First-principles data

rhombohedral AsSiTe3 in R-3, No. 148, Si-site vacancy (V_Si), under the most favorable growth conditions for the defect
functional: r2SCAN+rVV10 with HSE06 band edges
E_form at the VBM (q = -4): 2.24 eV

trigonal Ga3Ge2O14Sr3Ta in P321, No. 150
functional: DFT-r2SCAN
bulk-to-shear modulus ratio: 2.16
speed of longitudinal sound waves: 5.52 km/s
transverse speed of sound: 2.95 km/s
Debye sound velocity vD: 3.30 km/s
Debye temperature (ΘD): 411 K
glass limit of κ_lat: 1.1 W/mK

Sc5Ir4Al in P4/mmm
functional: DFT-r2SCAN
hyperbolic window width: 0.00 eV
⟨ε2^inter⟩ (800–2500 nm): 43

hexagonal Fe2In3Zr3 in P-62m, No. 189
functional: DFT-r2SCAN
⟨ε2^inter⟩ (800–2500 nm): 36

tetragonal H2Na2Pd in I4/mmm, No. 139
functional: HSE06 + spin-orbit coupling
undoped conductivity σ divided by scattering time τ at 300 K: 43 ×10¹⁸ per Ω m s
undoped conductivity σ divided by scattering time τ at 600 K: 46 ×10¹⁸ per Ω m s
undoped conductivity σ divided by scattering time τ at 900 K: 51 ×10¹⁸ per Ω m s

tetragonal Al2AuCuTe4 in I-4, No. 82
functional: DFT-HSE06
ε∞: 8.52
RI: 2.92
optical birefringence: 0.021
reflectance R (hν < Eg): 0.240
electronic polarizability αe: 38.6 Å³ per formula unit

orthorhombic Ag3Au8In2 in Cmmm, No. 65, neutral interstitial H (H_i), 26-atom simulation cell, with respect to the elemental phases
functional: DFT-PBEsol
formation energy E_f: 0.43 eV

Mg2HgF6 in P-31m
functional: DFT-r2SCAN
largest eigenvalue of κ_lat (r2SCAN, phonon BTE, T = 300 K): 4.86 W/mK

orthorhombic HfIn5Rh6 in Cmmm, No. 65
functional: DFT-r2SCAN
shear modulus μ: 69.0 GPa
modulus of elasticity: 183 GPa
Poisson's ratio σ: 0.33
ρ: 11.5 g/cc
bulk modulus B: 175 GPa
AU: 0.78

Ba2TiOF6 in Cc, F vacancy, site 4a at 0.32 0.46 0.05
functional: r2SCAN with HSE06 band edges
remark: further charges may be stable; Its formation energy is below zero at every Fermi level, so either the crystal takes up this defect in bulk, or a competing phase that would limit it isn't listed
no. of unpaired electrons for defect charge +1: 0.00
no. of unpaired electrons for defect charge 0: 1

Ca4MgAg3 in P4/mmm
functional: DFT-r2SCAN
nearest-neighbour Ca–Ag distance: 3.20 Å
nearest-neighbour Ca–Mg distance: 3.30 Å

NpNb2O8 in C2/m
functional: DFT-r2SCAN
energy above hull (E_hull): 17 meV atom⁻¹
atomization energy per atom: 6.53 eV per atom
ρ: 6.78 g/cc
E_form (SOC): -2.917 eV per atom